Computed values

- Nb5AlAs2 (I4/mcm): r²SCAN CIELAB lightness 79, CIE 1976 a* coordinate 0.00, b* coordinate in CIELAB colour space 2, chroma (C*_ab) 2
- C2H4CdN8O2 (P-1), N vacancy, site 2i at 0.24 0.89 1.0: r2SCAN+rVV10 with HSE06 band edges ZPL for capture of a valence-band hole (initial charge state -1) 3.02 eV, relaxation energy for hole capture in charge state -1 0.62 eV, mean phonon energy ħω for hole capture at q = -1 119 meV, classical barrier ΔE_b for non-radiative hole capture in the -1 charge state 2.31 eV, free-to-bound emission peak (radiative hole capture, initial q = -1) 2.40 eV, free-to-bound emission linewidth at 300 K (hole capture in charge state -1) 0.65 eV
- V3O2F5 (Immm): r2SCAN+U n-type DOS effective mass 2.6 m_e, 300 K effective density of conduction-band states N_C 1.1e+20 per cm³, splitting between the lowest CB and the next like-spin CB 0.35 eV, effective mass of holes 7.1 m_e, m_dh* 10 m_e, effective valence band density of states (300 K) 8e+20 per cm³
- In3AlP2 (Ibam), keeping the Na3AlP2 lattice: HSE near-Fermi-level density of states (DOS, window half-width ≈ 0.4 eV) 0.322 states/eV per atom
- K2Ba3I8 (C2/m): r2SCAN+rVV10 average Bader volume per K atom 23.9 Å3, average Bader volume per Ba atom 29.5 Å3, average Bader volume per I atom 60.6 Å3
- Sr2Ca2Sb2O (I4/mmm), 600 K: r2SCAN+rVV10 median group velocity v_g of the heat carriers in the direction of maximum thermal conductivity 2.1 km/s, median lifetime of heat-carrying phonons along the direction of highest thermal conductivity 4.8 ps
- K3NaSn2O6 (C2/m): r²SCAN ΔE_hull 0.0 meV/atom, cohesive energy 4.11 eV atom⁻¹, density ρ 4.64 g cm⁻³, heat of formation with spin-orbit effects included -1.840 eV atom⁻¹
- CuHg2AlSe4 (I-4): GW (G₀W₀@HSE06) QP weight at the VBM 0.74, spectral weight of the quasiparticle peak at the CBM 0.79
- In2O(AsO4) (P-1): r2SCAN shifted to the HSE06 gap direct-transition absorption onset at α = 1 × 10⁴ cm⁻¹ 3.14 eV, calculated energy difference ΔE (absorption onset minus band gap) 0.29 eV, direct-transition absorption onset at α = 10 × 10⁴ cm⁻¹ 3.18 eV, direct optical absorption coefficient α at λ = 589 nm 0.00 per μm, ideal solar cell efficiency η (thickness L = 0.5 μm, direct absorption) 2.8 %
- Ce2Te5 (Cmcm): r2SCAN+rVV10 layer thickness between outermost atomic planes 18.51 Å, bulk interlayer spacing 22.19 Å, minimum interlayer atom–atom distance 4.33 Å
- HfIr4Al3 (P4/mmm): r²SCAN bulk elastic modulus 241 GPa
- Hf3CN2 (Immm): r²SCAN electron occupation of the 5d subshell per hafnium atom 2.4, centroid of the occupied Hf 5d PDOS (E_F = 0) -4.58 eV, electron occupation of the 2p subshell per carbon atom 3.4, centroid of the occupied C 2p PDOS (E_F = 0) -4.13 eV, electron occupation of the 2p subshell per nitrogen atom 4.2, centroid of the occupied N 2p PDOS (E_F = 0) -5.53 eV
- Cu5MnBr12 (C2/m): r2SCAN+U+rVV10 distance between the nearest copper and bromine atoms 2.42 Å, distance between the nearest manganese and bromine atoms 2.59 Å
- Zn0.875Mg0.125S0.4375Se0.1875Te0.375/Zn0.9375Mg0.0625S0.5625Te0.4375 on ZnSe(001): HSE06 + SOC conduction band offset (second layer relative to the first layer) 0.077 eV, valence band offset (first layer relative to the second layer) -0.043 eV, calculated band gap of the first layer 2.112 eV, calculated band gap of the second layer 2.146 eV
- Ba2PO3N (Pnma): r²SCAN mean atomic volume 16.0 Å³/atom
- HgZn4Se4Te (Imm2): GGA-PBEsol lowest zone-center optical phonon frequency (negative if imaginary) 20.66 1/cm, directionally averaged lattice thermal conductivity κ_L at 300 K 2.321 W/(m K), Tr(κ_L)/3 at 300 K with zero isotopic mass variance 2.378 W/(m K)
- KNbF6 (P42/mcm), (101) surface: r²SCAN surface energy per unit area 0.18 J/m²
- Ba2Au5Ga3 (Ibam): r²SCAN Bader partial charge averaged over Ba sites 1.36 e, Bader partial charge averaged over Au sites -0.79 e, Bader partial charge averaged over Ga sites 0.42 e
- rhombohedral NaAsF6 (R-3): r²SCAN F_vib(50 K) 60 meV/atom, F_vib(100 K) 57 meV/atom, F_vib(200 K) 43 meV/atom, F_vib(298 K) 21 meV/atom, F_vib(600 K) -82 meV/atom, F_vib(1000 K) -275 meV/atom
- V4Ga2N (I41/amd): r²SCAN V 3d partial density of states at the Fermi level per eV per V atom 0.67, Ga 4s partial density of states at the Fermi level per eV per Ga atom 0.018, Ga 4p partial density of states at the Fermi level per eV per Ga atom 0.11, N 2p partial density of states at the Fermi level per eV per N atom 0.058
- V2FeNi6 (C2/m): r²SCAN mean atomic volume 11.1 Å³/atom
- NiAgAu4 (P4/mmm): r²SCAN mean atomic volume 16.3 Å³/atom
- Mo2TeSe2S (P3m1), electrons: HSE06 + SOC thermopower at 900 K for a doping level of 1e+18 cm⁻³ 8 μV K⁻¹, thermopower at 900 K for a doping level of 1e+19 cm⁻³ 7 μV K⁻¹, thermopower at 900 K for a doping level of 1e+20 cm⁻³ -2 μV K⁻¹
- HfTiPd2Sn2 (Pm): r2SCAN shifted to the HSE06 gap long-wavelength limit of the optical refractive index n_∞ 4.40, ion-clamped dielectric constant 19.4, optical constant n at 589 nm 5.26, birefringence Δn at long wavelengths 0.018, birefringence at 589 nm 0.175, direct-transition absorption onset at α = 1 × 10⁴ cm⁻¹ 1.29 eV